First-principles data

When Sc2SnTe in R3m is calculated with PET-MAD-S 1.6 (machine-learned potential), the unit-cell volume (hexagonal axes) is 309.3 Å³, the number of formula units Z is 3 and the volume per atom is 25.78 Å³. We ran MS-B86bl on Al4N3As in Cm and found that its unit cell volume is 212.1 Å³, its number of formula units Z is 2 and its volume per atom is 13.26 Å³. When Zn3S2Se in P6_3mc is calculated with SevenNet-l3i5 (machine-learned potential), the unit cell volume is 256.9 Å³ and the number of atoms in the cell is 12. When SrMg2ZnGa in I4mm is calculated with r²SCAN, the unit cell volume is 240.9 Å³ and the number of formula units Z is 2. When BiRuLa2O6 in R3 is calculated with PBE (remark: doubtful: the cell's symmetry or starting geometry may have kept it from a lower structure), the volume of the unit cell (hexagonal axes, Z = 3) is 456.8 Å³. When ScNiGa in P-62m is calculated with BEEF-vdW, the unit cell volume (9 atoms) is 142.9 Å³. When WPt3Ni in C2/c is calculated with SevenNet-0 (machine-learned potential), the cell volume V is 294.2 Å³ and the number of atoms in the cell is 20. When ilmenite-type TiSnO3 in R-3 is calculated with r²SCAN+rVV10, the unit cell volume (hexagonal axes) is 455.7 Å³, the number of formula units Z is 6 and the volume per atom is 15.19 Å³. When Pb2ZrTiO4S2 in I4mm is calculated with LDA, the unit cell volume is 336.9 Å³, the number of atoms in the cell is 20 and the volume per atom is 16.85 Å³. We ran r²SCAN+U on TiO2 (titanium(IV) oxide) in P-31m and found that its conventional cell volume (Z = 3) is 92.07 Å³. We ran r²SCAN+U on Sr2LaCoO5 in P2_1/m and found that its cell volume V is 267.5 Å³, its number of formula units Z is 2 and its volume per atom is 14.86 Å³. When Al5Ge in Cmmm is calculated with PET-MAD-S 1.6 (machine-learned potential), the volume of the conventional unit cell is 195.5 Å³, the number of atoms in the cell is 12 and the volume per atom is 16.29 Å³. We ran PBEsol on TaNbWCu3 in Pm and found that its cell volume (Z = 1) is 84.96 Å³ and its volume per atom is 14.16 Å³. When La2Ir4GaSn3 in P-4m2 is calculated with SevenNet-0 (machine-learned potential), the volume of the conventional unit cell (Z = 1) is 217.3 Å³. When Ta3HfC4 in Pm-3m is calculated with r²SCAN, the unit-cell volume is 91.12 Å³ and the number of atoms in the cell is 8. We ran LDA on Ba2HfO4 in I4/mmm and found that its conventional cell volume is 224.2 Å³ and its number of atoms in the cell is 14.